DFT results

Calculations on tetragonal Ti₂Co [I4/mcm] with DFT-r2SCAN yield a unit cell volume (12 atoms) of 176.6 Å³.
Calculations on rhombohedral NaScTe₂ [R-3m] with OFR2 yield a unit cell volume (hexagonal axes, 12 atoms) of 335.4 Å³ and a volume per atom of 27.95 Å³.
With PET-MAD-S 1.6+D3(BJ) (machine-learned potential), we obtain for orthorhombic ZrTiN₂Cl₂ [Pmm2] a unit cell volume of 110.2 Å³ and a number of formula units Z of 1.
With r2SCAN+D3(BJ)-ATM, we obtain for Ba2RuAlO6 [Fm-3m] (remark: not the ground state) a unit cell volume of 489.5 Å³, a number of atoms in the cell of 40 and a volume per atom of 12.24 Å³.